First-principles data

PBEsol+SOC predicts that tetragonal erbium palladium silicide ErPd2Si2 (I4/mmm) (remark: other calculations of this phase find no net moment) has a M_tot per f.u. of 2.40 Bohr magnetons.

HSE06 predicts that tetragonal La2Cu2O2SeS (P4mm) has a net magnetisation of 0.00 μB per formula unit.

r²SCAN gives cubic cobalt cadmium nitride Co3CdN (Pm-3m) a net magnetic moment of 3.80 μB per formula unit.

r²SCAN predicts that cubic manganese cobalt carbide Mn2Co6C (Pm-3m) has a magnetic moment of 15.82 μB per formula unit.